Experiment gives Al2CdS4 (Fd-3m) a density of 3.65 g/cm³ (spinel, phase made at high pressure).
Task: estimate the GGA-PBE result for spinel Al2CdS4 (Fd-3m).
Answer: density 3.51 g/cm³, energy above competing phases 15 meV/atom and cohesive energy 3.80 eV/atom

Q: What does r²SCAN give for C2EuMgO6 (R32)?
A: The density is 4.27 g/cm³, the energy above competing phases is 35 meV/atom and the cohesive energy is 5.88 eV/atom.

Q: What does r²SCAN+U give for cobalt manganese fluoride (CoMnF4) (P2/m)?
A: The density is 4.29 g/cm³ and the energy above competing phases is 46 meV/atom.

Q: What does r²SCAN+rVV10 give for Tl2TiF6 (Fm-3m)?
A: The density is 6.28 g/cm³ and the cohesive energy is 4.65 eV/atom.

Task: estimate the r²SCAN result for L12 Fe3Ga.
Answer: density 8.16 g/cm³, energy above competing phases -26 meV/atom, cohesive energy 4.33 eV/atom and states at Fermi level 0.39 per eV per atom

Task: estimate the r²SCAN result for rubidium cadmium tin oxide (Rb2CdSnO4) (I-4).
Answer: density 4.99 g/cm³, energy above competing phases 47 meV/atom and cohesive energy 3.73 eV/atom

Q: What does r²SCAN+rVV10 give for GeMo4Ru2Se8 (P-1)?
A: The density is 7.17 g/cm³, the cohesive energy is 4.68 eV/atom and the states at Fermi level is 0.519 per eV per atom.

Task: estimate the r²SCAN+rVV10 result for Rb2Al2Se3S (P1).
Answer: density 3.42 g/cm³, energy above competing phases 25 meV/atom and cohesive energy 3.92 eV/atom

Task: estimate the r²SCAN result for ScRh2Be (P4/mmm).
Answer: density 7.95 g/cm³, energy above competing phases 77 meV/atom, cohesive energy 5.45 eV/atom and states at Fermi level 0.30 per eV per atom

Q: What does r²SCAN+rVV10 give for Cl2CsCuI (I4/mcm)?
A: The density is 4.32 g/cm³, the energy above competing phases is 26 meV/atom, the cohesive energy is 3.04 eV/atom and the states at Fermi level is 0.14 per eV per atom.

Measurements on HgIn2S4 (spinel, Fd-3m) find a density of 5.815 g/cm³ (X-ray density).
Task: estimate the r²SCAN result for HgIn2S4 (I-42m).
Answer: density 5.11 g/cm³, energy above competing phases 42 meV/atom and cohesive energy 3.04 eV/atom

Task: estimate the GGA-PBE result for hafnium molybdenum silicide (HfMo4Si3) (I4/mcm).
Answer: density 8.78 g/cm³, energy above competing phases 178 meV/atom, cohesive energy 6.01 eV/atom and states at Fermi level 0.73 per eV per atom